DFT results

Calculations on the Li_Mg defect in SrCaMgSbAs (space group Cmc21) with r2SCAN+rVV10 with HSE06 band edges yield a (1−/0) acceptor level above the valence band of 0.05 eV and a (1−/0) acceptor level below the conduction band of 1.51 eV.

With r2SCAN+rVV10, we obtain for tetragonal SnO2(100) on a tetragonal Na2HgO2(001) substrate a work of interfacial separation of 0.409 J/m2, a shortest nearest-neighbour distance across the interface of 2.43 angstrom and an interfacial dipole energy of 2.26 eV.

Calculations on La3Mn2C6 (space group P63/m) with r²SCAN yield a maximum integrated spin magnetization within an atomic sphere of 3.83 μ_B and a stabilization energy of the best altermagnetic state over the best competing magnetic state of -14 meV per magnetic atom.

With r²SCAN, we obtain for GdRu2SiC (space group Cmcm) a reflectivity at 450 nm of 47 %, a reflectivity at 550 nm of 48 %, a reflectivity at 633 nm of 50 % and a reflectivity at 650 nm of 50 %.

With HSE06, we obtain for the (001) surface of Ca2RuO4 (space group Pbca) (ending in O over Ca, from the bulk band edges) a surface electron affinity χ of 1.64 eV.

With r2SCAN+rVV10, we obtain for Cs2NaAlSb2 (space group Ibam) a m*h,a of 1.1 m_e, a hole effective mass along [001] of 1.3 m_e and a mh* (∥ b) of 6.9 m_e.

Calculations on Ca8Mg2Cu (space group C2/m) with r²SCAN yield a bulk modulus of 22 GPa.

With r²SCAN, we obtain for ScPd6Al (space group P4/mmm) a formation energy per atom of -0.74 eV/atom.

With r²SCAN, we obtain for Ti2Rh (space group I4/mmm) a Ti 3d PDOS at EF (states/eV/Ti atom) of 0.41 and a Rh 4d PDOS at EF (states/eV/Rh atom) of 0.16.

With LDA, we obtain for In2BPSb2 (space group I-4m2) (remark: doubtful: it includes the strain energy of another functional's geometry) a formation energy per atom of 0.20 eV/atom.

With r²SCAN, we obtain for Na2SrP4O12 (space group P4/nbm) a bulk modulus of 62 GPa.

With r2SCAN+rVV10, we obtain for monoclinic K2TeBr6 a mean atoms-in-molecules (AIM) basin volume for K of 22.1 Å^3, a mean atoms-in-molecules (AIM) basin volume for Te of 19.5 Å^3 and a mean atoms-in-molecules (AIM) basin volume for Br of 38.9 Å^3.

With HSE06, we obtain for Tm on Cd's site in Mg2CdSe3 (space group Cc) (remark: 4f levels left out) a (0/1+) donor level above the valence band of 2.84 eV and a (0/1+) donor level below the conduction band of 0.05 eV.

Calculations on Tl2GaF8 (space group C2/m) with r²SCAN yield a NN Ga–F separation of 1.84 angstrom and a NN Tl–F separation of 2.23 angstrom.

Calculations on Na2TlVBr6 (space group P1) with r2SCAN+U+rVV10 yield a formation energy per atom of -1.28 eV/atom.

Calculations on the C_P defect in Zn2Sn2As3P (space group C2) (growth conditions giving the lowest defect formation energy) with r2SCAN+rVV10 with HSE06 band edges yield a formation energy (EF = Eg/2) of 2.19 eV.

Calculations on Na2GaCrF8 (space group Cmmm) with r2SCAN+U yield an energy above the ground-state hull of 34 meV/atom and a density of 3.55 g/cc.

Calculations on (H3O)Ag(HSO4)2 (space group P21/c) with r2SCAN+rVV10 yield a mean atomic volume of 10.2 Å^3/atom.

With r2SCAN+rVV10, we obtain for a-Hf–La–Si–O (26.5 at.% Hf, 6.2 at.% La, 1.7 at.% Si and 65.6 at.% O) (remark: a learned potential made the glass) an average Born effective charge of Hf of 4.92 e, an average Born effective charge of La of 4.31 e, an average Born effective charge of O of -2.47 e and an average Born effective charge of Si of 3.48 e.

Calculations on Ti4Bi2Sb5As (space group Amm2) ((010) in-plane biaxial strain of +2.4%) with r²SCAN yield a softest optical mode frequency at q = 0 (negative if unstable) of 59.45 cm-1.

With Meep, on r2SCAN, we obtain for Ti3GaN (space group Pm-3m) a wire-grid polarizer extinction ratio at 365 nm of 27.3 dB and a transmittance of the wire-grid polariser at a wavelength of 365 nm of 67 %.

Calculations on Rb3MoN3 (space group Cmcm) with r2SCAN shifted to the HSE06 gap yield a calculated onset energy in excess of the band gap Eg of 0.05 eV, a direct absorption edge (α = 10 μm⁻¹) of 2.31 eV, a 589 nm absorption coefficient due to k-conserving transitions of 0.00 per μm and an ideal solar conversion efficiency of a 0.5 micron thick PV cell without phonon-assisted absorption of 17.6 %.

With r²SCAN, we obtain for Ba2Mg5Zn12 (space group R-3m) an imaginary part of the interband dielectric function at 0.5 eV of 141, an imaginary part of the interband dielectric function at 0.75 eV of 91, an imaginary part of the interband dielectric function at 1 eV of 67, an imaginary part of the interband dielectric function at 1.25 eV of 47, an imaginary part of the interband dielectric function at 1.5 eV of 38 and an imaginary part of the interband dielectric function at 2 eV of 20.

Calculations on Ir2Cu (space group I4/mmm) with optB88-vdW yield a mean density of states in a window of roughly ±0.2 eV centred on EF of 1.054 states/eV per atom and an average vF of 3.563 10⁵ m/s.